First-principles data

1. hexagonal Co6Sn6Y in P6/mmm, No. 191: r²SCAN E_form -0.04 eV atom⁻¹
2. rhombohedral BiBr6CsIn2 in R3, No. 146: HSE E_form -1.05 eV atom⁻¹
3. monoclinic C13H11NOS in P2_1, No. 4: r2SCAN+rVV10 E_form -0.08 eV atom⁻¹
4. hexagonal RbTe2Y in P6_3/mmc, No. 194: PET-MAD-S 1.6 (machine-learned potential) E_form -1.69 eV atom⁻¹
5. monoclinic Ba2NpO6Rb2 in C2/m, No. 12: r2SCAN+U E_form -2.72 eV atom⁻¹
6. monoclinic H3O4P in P2_1/c, No. 14: MACE-MPA-0 (a learned potential that was trained on PBE), at its own relaxed structure and not DFT's E_form -1.49 eV atom⁻¹ [experiment: formation enthalpy -1279 kJ/mol, or -1.657 eV/atom (single crystal, 298.15 K, relative to white phosphorus)]
7. PaS2I in Pmmn: r2SCAN+rVV10 E_form -1.57 eV atom⁻¹
8. triclinic C7H12AgBrN2O7S in P-1, No. 2: r2SCAN+rVV10 E_form -0.59 eV atom⁻¹
9. hexagonal AgAlB4 in P6/mmm, No. 191: MACE-MPA-0 (machine-learned potential) E_form 0.14 eV atom⁻¹
10. FeV2O6 in C2/m: r2SCAN+U E_form -2.19 eV atom⁻¹ [experiment: FeV2O6 (phase not stated): formation enthalpy -1899 kJ/mol (298 K)]
11. Hf2WNi in P4/mmm: LAK (remark: doubtful: it includes the strain energy of another functional's geometry) E_form -0.08 eV atom⁻¹
12. orthorhombic ordered In0.4Ga0.6Sb0.4As0.6 in Imm2, No. 44: MACE-MPA-0 (machine-learned potential) E_form -0.21 eV atom⁻¹